First-principles data

compound	space group	method	heat capacity at constant pressure at 300 K by PBEsol [J/(mol K)]
BaCaCl4	C2/c	PBEsol, quasi-harmonic to first order, at constant pressure	147.0
KOH·2H2O	P4mm	PBEsol, quasi-harmonic to first order, at constant pressure, with the electrons' part, if any	119.7
SrNi2P4	Fddd	PBEsol, quasi-harmonic to first order, at constant pressure, with the electrons' part, if any	157.5
ScTi2B6	P6/mmm	PBEsol, quasi-harmonic to first order, at constant pressure	136.8
Al₆Zn₂YP₈	#156	PBEsol, quasi-harmonic to first order, at constant pressure, with the electrons' part, if any	366
LiSi₂P₃	#44	PBEsol, quasi-harmonic to first order, at constant pressure	121.8
Os₂NdB₂	#70	PBEsol, quasi-harmonic to first order, at constant pressure	102.5
TiHf₂N	#38	PBEsol, quasi-harmonic to first order, at constant pressure	86.8
BaNb2O6	Pbam	PBEsol, quasi-harmonic to first order, at constant pressure, with the electrons' part, if any	177.3
rock-salt ScP	-	PBEsol, quasi-harmonic to first order, at constant pressure, with the electrons' part, if any	44.8
OsRe₃ScSi₂	#38	PBEsol, quasi-harmonic to first order, at constant pressure, with the electrons' part, if any	160.3
Zn₂MgEr	#225	PBEsol, quasi-harmonic to first order, at constant pressure, with the electrons' part, if any	98.4